First-principles data

At the r2SCAN level, Cd5HgO6 (C2/m) shows a cell volume V (Z = 2) of 318.1 Å³ and a volume per atom of 13.25 Å³. According to WC, MgZnO2 (magnesium zinc oxide) (No. 156) has a cell volume V (4 atoms) of 47.72 Å³. According to r2SCAN, La2NiGa10 intermetallic (No. 139) has a cell volume V of 491.9 Å³ and a number of atoms in the cell of 26. According to r²SCAN+rVV10, Y2O2Se (No. 164) has a cell volume V (5 atoms) of 85.75 Å³. According to rev-vdW-DF2, MgO (magnesium oxide) has a cell volume V of 75.24 Å³ and a number of formula units Z of 4. At the PET-OMat-S (machine-learned potential) level, VCr2InB4 (vanadium chromium indium boride) (No. 47) shows a cell volume V of 78.26 Å³ and a number of atoms in the cell of 8. At the r2SCAN level, Ti2N (titanium nitride) (No. 166) shows a cell volume V (hexagonal axes, 9 atoms) of 112.6 Å³. According to r2SCAN, antiperovskite Sr3SnO (No. 221) has a cell volume V (Z = 1) of 136.4 Å³. According to r2SCAN, SrZn2N2 (strontium zinc nitride) (No. 164) has a cell volume V of 67.05 Å³ and a number of formula units Z of 1. At the r2SCAN level, Li2PbF6 (lithium lead fluoride) (No. 146) shows a cell volume V (hexagonal axes, 27 atoms) of 329.0 Å³. According to rSCAN, RbKCdS2 (rubidium potassium cadmium sulfide) (No. 119) has a cell volume V of 305.0 Å³, a number of atoms in the cell of 10 and a volume per atom of 30.50 Å³. According to r²SCAN+rVV10, Ag6ScF12 (silver scandium fluoride) (No. 148) has a cell volume V (hexagonal axes, 57 atoms) of 822.5 Å³.